Calculated properties

1. orthorhombic Al<sub>2</sub>MoO<sub>4</sub>(TeO<sub>3</sub>)<sub>2</sub> in Pnma, orthorhombic: r2SCAN meta-GGA occupation n_3p per Al atom 0.7, occupied Al 3p band center relative to the valence band maximum -4.18 eV, occupation n_4d per Mo atom 3.4, occupied Mo 4d band center relative to the valence band maximum -4.01 eV, occupation n_5s per Te atom 1.4, occupied Te 5s band center relative to the valence band maximum -7.96 eV
2. orthorhombic C<sub>3</sub>H<sub>7</sub>CdCl<sub>2</sub>NO<sub>2</sub> in Pna2<sub>1</sub>, orthorhombic: r2SCAN+rVV10 occupation n_2p per N atom 4.0, occupied N 2p band center relative to the valence band maximum -7.27 eV, occupation n_1s per H atom 0.6, occupied H 1s band center relative to the valence band maximum -5.57 eV, occupation n_4d per Cd atom 10, occupied Cd 4d band center relative to the valence band maximum -6.30 eV
3. monoclinic LaUO<sub>2</sub>(CN<sub>2</sub>) in Cm, monoclinic: r2SCAN meta-GGA occupation n_5f per U atom 3.1, occupied U 5f band center relative to the valence band maximum -0.53 eV, occupation n_2p per C atom 1.9, occupied C 2p band center relative to the valence band maximum -7.79 eV, occupation n_2p per O atom 4.7, occupied O 2p band center relative to the valence band maximum -5.50 eV
4. K2PbPuS4 in P2/m: r2SCAN+rVV10 occupation n_5f per Pu atom 5.0, occupied Pu 5f band center relative to the valence band maximum -1.49 eV, occupation n_3p per S atom 4.7, occupied S 3p band center relative to the valence band maximum -2.10 eV
5. triclinic C<sub>14</sub>H<sub>32</sub>MgN<sub>10</sub>O<sub>16</sub> in P-1, triclinic: r2SCAN+rVV10 occupation n_1s per H atom 0.5, occupied H 1s band center relative to the valence band maximum -6.82 eV
6. MgZr2Rh3 in P4/mmm: r2SCAN meta-GGA occupation n_4d per Zr atom 2.9, occupied Zr 4d band center relative to the Fermi level -3.29 eV, occupation n_4d per Rh atom 8.4, occupied Rh 4d band center relative to the Fermi level -3.12 eV
7. monoclinic HgI<sub>2</sub>Cl<sub>8</sub> in C2/c, monoclinic: r2SCAN+rVV10 occupation n_5d per Hg atom 9.9, occupied Hg 5d band center relative to the valence band maximum -5.56 eV, occupation n_5p per I atom 4.0, occupation n_3p per Cl atom 5.4, occupied Cl 3p band center relative to the valence band maximum -2.00 eV
8. triclinic C<sub>15</sub>H<sub>30</sub>O<sub>4</sub> in P1, triclinic: r2SCAN+rVV10 occupation n_2p per C atom 3.0, occupied C 2p band center relative to the valence band maximum -4.09 eV, occupation n_1s per H atom 0.7, occupied H 1s band center relative to the valence band maximum -4.69 eV, occupation n_2p per O atom 4.8, occupied O 2p band center relative to the valence band maximum -3.47 eV
9. cubic La<sub>3</sub>Al in Pm-3m, cubic: r2SCAN meta-GGA occupation n_5d per La atom 2.3, occupied La 5d band center relative to the Fermi level -1.10 eV, occupation n_4f per La atom 0.1, occupied La 4f band center relative to the Fermi level -0.78 eV, occupation n_3p per Al atom 2.1, occupied Al 3p band center relative to the Fermi level -1.20 eV
10. orthorhombic Na<sub>2</sub>MgPo<sub>2</sub> in Ibam, orthorhombic: r2SCAN+rVV10 occupation n_6p per Po atom 5.2, occupied Po 6p band center relative to the valence band maximum -1.30 eV
11. rhombohedral K<sub>6</sub>AmO<sub>6</sub> in R-3, rhombohedral: r2SCAN meta-GGA occupation n_3p per K atom 5.9, occupied K 3p band center relative to the valence band maximum -13.36 eV, occupation n_6d per Am atom 1.6, occupied Am 6d band center relative to the valence band maximum -2.79 eV, occupation n_5f per Am atom 5.7, occupied Am 5f band center relative to the valence band maximum -1.71 eV
12. monoclinic Ba<sub>6</sub>Er<sub>2</sub>Ga<sub>4</sub>O<sub>15</sub> in P2/c, monoclinic: r2SCAN meta-GGA occupation n_4p per Ga atom 0.8, occupied Ga 4p band center relative to the valence band maximum -2.55 eV, occupation n_2p per O atom 5.1, occupied O 2p band center relative to the valence band maximum -1.30 eV